DFT results

## Cl4 H2 K1 Rb1 (I422)
DFT-HSE06 results
calculated band gap: 6.77 eV

## double perovskite Ca2ScTaO6
DFT-HSE06 results
calculated band gap: 5.46 eV

## Cd1 Cu2 S4 Si1 (Pmn2_1)
an optimally tuned hybrid with spin-orbit coupling results
calculated band gap: 2.61 eV
experiment: band gap = 2.45 eV (orthorhombic)

## In2Te (R-3m), at 2 GPa
DFT-HSE06 results
calculated band gap: 0.00 eV

## tetragonal Zn3P2
HSE06+D3 results
calculated band gap: 1.18 eV
experiment: band gap = 1.5 eV (300 K, direct)

## AgPbOBr (P4/nmm), at 3 GPa
r2SCAN+rVV10 results
calculated band gap: 0.91 eV

## C1 Hf2 Sn1 (R-3m)
DFT-HSE06 results
calculated band gap: 0.00 eV

## Na2Mg2Si2O7 (P-31m)
evGW@r2SCAN results
calculated band gap: 7.89 eV

## Cl1 F6 K1 (R-3m), +1.6% biaxial strain in the (11-20) plane
DFT-PBEsol results
calculated band gap: 3.18 eV

## Fe1 Ni1 Pd6 (P4/mmm)
DFT-HSE06 results
calculated band gap: 0.00 eV

## Cd1 Li2 Se2 (P4_2/nmc)
r2SCAN+rVV10 results
calculated band gap: 1.99 eV

## Co1 Cu1 F6 Rh1 (P312), spins parallel
DFT-HSE06 results
remark: doubtful: differences from other cells or methods may come from unequal k-meshes, smearings or other settings
calculated band gap: 1.55 eV